Computed values

| Formula | Space group | Theory | Result |
|---|---|---|---|
| TlV$_6$S$_8$ (thallium vanadium sulfide) | P$\bar{3}$ | r2SCAN | conventional cell volume (Z = 1) 264.3 Å³; volume per atom 17.62 Å³ |
| Pb$_3$CdTe$_4$ (lead cadmium telluride) | Pmmm | PBEsol | conventional cell volume 254.5 Å³; number of atoms in the cell 8 |
| ordered Sn$_{0.25}$Ge$_{0.75}$ | P3m1 | PET-OMat-S (machine-learned potential) | conventional cell volume (12 atoms) 324.5 Å³ |
| Y-Ni-Al compound YNiAl$_3$ | Pnma | r2SCAN | conventional cell volume (20 atoms) 346.4 Å³ |
| B2 CoSi | - | LDA | conventional cell volume 20.42 Å³; number of atoms in the cell 2; volume per atom 10.21 Å³ |
| CuGe$_2$P$_3$ | Imm2 | PBEsol | conventional cell volume (12 atoms) 227.9 Å³; volume per atom 18.99 Å³ |
| Cu2SnSeS2 | Cc | r2SCAN | conventional cell volume 504.0 Å³; number of formula units Z 4 |
| Ti-Mo-Zn compound Ti$_3$MoZn$_2$ | Cmmm | PBEsol | conventional cell volume (Z = 2) 181.1 Å³ |
| Hf-Ga-Al compound HfGaAl$_2$ | I4/mmm | r2SCAN | conventional cell volume 136.0 Å³; number of atoms in the cell 8; volume per atom 17.00 Å³ |
| NbVN (niobium vanadium nitride) | P4/nmm | AM05 | conventional cell volume 68.18 Å³; number of formula units Z 2 |
| HgZn$_4$S$_4$Te | R3m | r2SCAN | conventional cell volume (hexagonal axes, 30 atoms) 675.2 Å³; volume per atom 22.51 Å³ |
| Sr-Mg-Zn-Cu compound Sr$_6$Mg$_3$Zn$_2$Cu | Cmmm | r2SCAN | conventional cell volume 776.9 Å³; number of atoms in the cell 24 |
| InGaN$_2$ (indium gallium nitride) | I$\bar{4}$2d | PET-OMAD-S (machine-learned potential) | conventional cell volume 212.8 Å³; number of formula units Z 4 |
| HfW$_2$Si$_6$ (hafnium tungsten silicide) | C222 | PET-OMat-S (machine-learned potential) | conventional cell volume (Z = 2) 258.6 Å³; volume per atom 14.37 Å³ |
| B1 InAs | - | rSCAN | conventional cell volume (Z = 4) 183.7 Å³ |
| U2BC | C2/m | r2SCAN | conventional cell volume (16 atoms) 221.9 Å³ |
| Y2Cu2O5 | Pna21 | HSE06 | conventional cell volume (36 atoms) 470.9 Å³ |
| BaGdAuSe$_3$ (barium gadolinium gold selenide) | Cmcm | r2SCAN | conventional cell volume (24 atoms) 654.2 Å³ |
| InAlO$_2$ (indium aluminum oxide) | R$\bar{3}$m | r2SCAN | conventional cell volume (hexagonal axes) 140.5 Å³; number of formula units Z 3; volume per atom 11.71 Å³ |
| NbS$_4$ (niobium sulfide) | P$\bar{1}$ | r²SCAN+rVV10 | conventional cell volume 215.3 Å³; number of formula units Z 2 |
| TiNbCN | I41md | LDA | conventional cell volume (Z = 4) 162.6 Å³ |
| NbW$_3$Ni$_4$Ge$_4$ (niobium tungsten nickel germanide) | Pm | HSE06 | conventional cell volume 162.1 Å³; number of atoms in the cell 12; volume per atom 13.51 Å³ |
| Mg-Ag compound Mg$_5$Ag$_3$ | Cmmm | MACE-MPA-0 (machine-learned potential) | conventional cell volume (Z = 2) 310.0 Å³ |
| honeycomb Na$_2$IrO$_3$ | - | MS2 | conventional cell volume 269.8 Å³; number of atoms in the cell 24 |
| ordered Sc$_{0.5}$Ga$_{0.5}$N | Cm | PBEsol | conventional cell volume (16 atoms) 197.4 Å³ |
| BaTi2O5 | C2/m | PBEsol | conventional cell volume (48 atoms) 601.0 Å³ |
| C$_8$H$_6$F$_3$NO | P$\bar{1}$ | PET-OMat-S+D3(BJ) (machine-learned potential) | conventional cell volume (38 atoms) 379.2 Å³ |
| TiMn$_6$Ge$_6$ (titanium manganese germanide) | P6/mmm | r2SCAN | conventional cell volume (13 atoms) 180.8 Å³ |
| KCe$_2$N$_3$ (potassium cerium nitride) | P6$_3$/mmc | r2SCAN | conventional cell volume 210.8 Å³; number of atoms in the cell 12; volume per atom 17.57 Å³ |
| Sr$_5$Ni$_3$Al$_2$O$_{14}$ (strontium nickel aluminum oxide) | C2 | r2SCAN | conventional cell volume (Z = 2) 565.4 Å³ |
| Lu$_2$S$_3$ (lutetium sulfide) | Pnma | PBEsol | conventional cell volume 391.3 Å³; number of formula units Z 4; volume per atom 19.57 Å³ |
| PbEuBr$_4$ (lead europium bromide) | R$\bar{3}$m | r²SCAN+rVV10 | conventional cell volume (hexagonal axes) 1268 Å³; number of atoms in the cell 36 |